Simulation summary

Ni4Au2CuAgPb8 (space group C2/m, #12) was studied in PBEsol, where its volume of the conventional unit cell equals 664.0 Å³, its number of atoms in the cell equals 32 and its volume per atom equals 20.75 Å³.